Simulation summary

Crystal	Space group	Case	Functional	Result	lab value
Fe4ZnGa11	P2/m	-	r2SCAN	largest on-site spin moment (sphere-integrated) 1.22 Bohr magnetons	-
Co4ZnGa11	P2/m	-	r2SCAN	imaginary dielectric function ε2 (interband only) at 0.5 eV 18; imaginary dielectric function ε2 (interband only) at 0.75 eV 22; imaginary dielectric function ε2 (interband only) at 1 eV 21; imaginary dielectric function ε2 (interband only) at 1.25 eV 14; imaginary dielectric function ε2 (interband only) at 1.5 eV 14; imaginary dielectric function ε2 (interband only) at 2 eV 19	-
Sc6Ag5Sn	Immm	-	r2SCAN	compression modulus 86 GPa	-
RbFeNbTe3	P21/m	-	HSE06	computed direct band gap 0.35 eV	-
tetragonal BiOCl	P4/nmm	calculated at 300 K	r2SCAN+rVV10	median group speed of heat-carrying modes in the direction of best heat conduction 1.8 km s⁻¹; median lifetime of phonons carrying heat along the best-conducting direction 7.0 ps	-
Ce(OH)2Cl	P2_1/m	-	r2SCAN+U	E_f -2.35 eV atom⁻¹	-
Sc2SiTe	R-3m	+1% (10-10) biaxial strain	PBEsol	computed energy band gap 0.00 eV	-
AgAu2Bi	P4/mmm	-	r2SCAN	maximum ρλ over the transport axes 12.1 ×10⁻¹⁶ Ω m²	-
rock salt TaC	Fm-3m	-	LAK	second-order elastic constant C33 745 GPa; second-order elastic constant C44 194 GPa; second-order elastic constant C66 194 GPa	C44 = 190 GPa (B1, single crystal, neutron data)
Ir(001) on TiN(110) (rock salt structure)	-	-	r2SCAN+rVV10	W_sep 4.24 J/m^2; work of adhesion (capped at twice the metal surface energy) 4.24 J/m^2; Young's contact angle 79 deg; interfacial distance 2.00 Å	-
Na5NpO4	C2/m	-	r2SCAN	Np-site μ_spin magnitude (incl. SOC) 2.37 Bohr magnetons	-
K2AgAlAs2	Ibam	-	HSE06	computed direct band gap 1.38 eV; ρ_calc 3.94 g/cc; formation energy ΔEcp relative to the most competing phases 1 meV atom⁻¹	-